Simulation summary

Ag$_2$InGaS$_4$ (I$\bar{4}$), at 300 K by DFT (r2SCAN) → frequency at 50% cumulative lattice thermal conductivity 27 1/cm, frequency at 90% cumulative lattice thermal conductivity 92 1/cm
YTi$_x$Mn$_{1-x}$O$_3$ (x = 0.5) (Pnma), random solid solution by r²SCAN+U → mean absolute spin magnetic moment within Mn atomic spheres 4.10 μB, mean absolute spin magnetic moment within Ti atomic spheres 0.07 μB
CoIr (Pmma) by DFT (r2SCAN) → Co spin moment magnitude (with SOC) 1.97 μB, Ir spin moment magnitude (with SOC) 0.37 μB
YGaI (P$\bar{3}$m1) by HSE06 + spin-orbit coupling → intrinsic carrier concentration at room temperature 1.9e+20 per cm³, intrinsic carrier concentration at 600 K 2.4e+20 per cm³, intrinsic carrier concentration at 900 K 3.1e+20 per cm³
Zr$_2$RuAl$_3$ (R$\bar{3}$m) by DFT (r2SCAN) → unscreened intraband plasma energy 3.60 eV, lowest bare plasma energy over all polarisations 3.25 eV, lowest plasmon excitation energy 17.52 eV, −ε′/ε″ (633 nm) 0.24, solar-weighted absorptance of an optically thick sample 40 %, luminous transmittance T$_{lum}$ for a 10 nm thin film 27 %
K$_2$NaInAs$_2$ (Ibam) by r²SCAN+rVV10 and r²SCAN → position of the strongest infrared absorption band 162 1/cm, absolute infrared intensity of the most intense band 332 km/mol, summed IR intensity ΣI_IR 1000 km/mol, wavenumber of the highest-lying longitudinal polar phonon 223 1/cm
bilayer PtTe2 by r²SCAN+rVV10 (remark: this method failed a lab check: work of separation) → work of separation 0.385 J/m^2
Ga2Si2O7 (Fd-3m), on the lattice of In2Si2O7 by DFT (PBEsol) (remark: without LO-TO splitting) → highest Γ-point phonon frequency 807 1/cm
CaGa$_2$O$_4$ (Cmcm) by DFT (PBEsol) → lowest zone-center optical phonon frequency (negative if imaginary) 22.56 1/cm, mean electronic dielectric constant ε$_∞$ 4.480, n$_{avg}$ (long-wavelength limit, mean over directions) 2.117; vs observed: CaGa2O4 (phase not stated): refractive index 1.751 (at 589 nm, least principal value)
AuAlTe2 (I-42m) by r²SCAN+rVV10 → energy separation between the two highest valence bands 0.00 eV
ScTiS (P4/nmm) by DFT (r2SCAN) → nearest-neighbour Ti–S distance 2.49 angstrom, nearest-neighbour Sc–S distance 2.59 angstrom
CdTh$_2$N$_2$Se$_2$ (P4$_2$/nmc) by DFT (r2SCAN) → energy separation between the two highest valence bands 0.00 eV
Mn$_3$FePd$_4$ (P2/m) by DFT (PBEsol) → average distance from the Pd site to its first coordination shell 2.771 angstrom
ZrPd$_{14}$In (P4/mmm), neutral Pd vacancy (site 2 of 5), 32-atom cell by TM → DOS within ~0.4 eV of E$_F$ 1.042 states/eV per atom
Ca$_3$ZnSc$_3$S$_8$ (R$\bar{3}$m) by DFT (r2SCAN) → nearest-neighbour Zn–S distance 2.59 angstrom, nearest-neighbour Sc–S distance 2.60 angstrom, nearest-neighbour Ca–S distance 2.78 angstrom
CoPt6Ge (Fmmm) by DFT (r2SCAN) → nearest-neighbour Co–Pt distance 2.65 angstrom, nearest-neighbour Pt–Ge distance 2.65 angstrom, first-neighbor distance r(Pt–Pt) 2.73 angstrom
MgNiGe$_2$O$_6$ (R3) by r²SCAN+U → rigidity modulus 107 GPa, Young's modulus E 273 GPa
CaAgAu (C2/m) by DFT (r2SCAN) → electric field gradient V$_{zz}$ at Ca 0.69 ×10²¹ V/m², EFG asymmetry (Ca) 0.12, magnitude of the Ca quadrupole coupling constant 0.683 MHz, highest Ca NQR frequency 0.146 MHz, electric field gradient V$_{zz}$ at Ag 5.19 ×10²¹ V/m², EFG asymmetry (Ag) 0.17
La8IrSe4S3 (R-3m), (10-11) surface, ending in 2 Se (out of Se2S2) over 4 La and, on the other side, ending in 2 S (out of Se2S2) over 4 La by r²SCAN+rVV10 → average surface energy 1.31 J/m^2, average isotropic surface stress (positive = tensile) -0.3 N/m
Sr2ScInS5 (Cmc21) by hybrid DFT (HSE06) → calculated minimum direct energy gap 2.97 eV, calculated E$_g$^SOC 2.82 eV
substitutional Zr on the Ti site at the C54-TiSi$_2$(311)/Si(111) interface, 0.43×10¹⁴ per cm² by DFT (r2SCAN) (remark: an idealized interface; this method failed its lab check) → ΔSBH for electrons (doped − undoped) 0.00 eV
Cu$_2$CdSiSe$_2$S$_2$ (Fmm2) by DFT (r2SCAN) → C$_{11}$ 118 GPa, C$_{12}$ 42.4 GPa, C$_{13}$ 62.5 GPa, C$_{22}$ 130 GPa, C$_{23}$ 58.5 GPa, C$_{33}$ 91.1 GPa
La$_3$Cu$_3$Sb$_4$ (I$\bar{4}$3d) by DFT (r2SCAN) → average QTAIM atomic volume of La 22.1 Å³, average QTAIM atomic volume of Cu 16.2 Å³, average QTAIM atomic volume of Sb 31.7 Å³
SnP2S6 (R3) by r²SCAN and r²SCAN+rVV10 (remark: signs depend on the cell's orientation) → ionic contribution to the clamped EO tensor element r$_{33}$ 0.42 pm/V, ionic contribution to the clamped EO tensor element r$_{22}$ 0.25 pm/V, ionic contribution to the clamped EO tensor element r$_{11}$ 0.01 pm/V, ionic contribution to the clamped EO tensor element r$_{51}$ 0.14 pm/V, ionic contribution to the clamped EO tensor element r$_{13}$ 0.01 pm/V, ionic contribution to the clamped EO tensor element r$_{41}$ 0.02 pm/V